Calculated properties

With r2SCAN+rVV10, we obtain for Ba<sub>2</sub>BiFeS<sub>5</sub> [Pnma] a net moment per formula unit of 0.00 μB.

Calculations on Fe2P3O10Cl [Pc] with r²SCAN yield a net moment per formula unit of 0.00 μB.

Calculations on tantalum oxide dichloride [C2/m] with r2SCAN+rVV10 yield a net moment per formula unit of 0.00 μB.

Calculations on antiperovskite Ca<sub>3</sub>SbN with r²SCAN yield a net moment per formula unit of 0.00 μB.

With r²SCAN, we obtain for RhNi4Cu4 [I4/mmm] a net moment per formula unit of 3.07 μB.

With r²SCAN, we obtain for Ni<sub>6</sub>RhIr [P-6m2] a net moment per formula unit of 6.89 μB.

With r²SCAN, we obtain for Ba3Al2F12 [Pnnm] a net moment per formula unit of 0.00 μB.

With r²SCAN, we obtain for SrLa<sub>2</sub>Nb<sub>2</sub>WO<sub>12</sub> [C2/c] a net moment per formula unit of 0.00 μB.

With r²SCAN, we obtain for HfTiZnAl [P4mm] a net moment per formula unit of 1.1 μB.

Calculations on Mn<sub>2</sub>CrSe<sub>3</sub>S [Cm] with r²SCAN yield a net moment per formula unit of 0.00 μB.

Calculations on Fe<sub>3</sub>Co<sub>2</sub>Ni [Cmmm] with PBE (remark: another spin order may be lower) yield a net moment per formula unit of 12.58 μB.

With r²SCAN, we obtain for RbCdGe [P2<sub>1</sub>/c] a net moment per formula unit of 0.00 μB.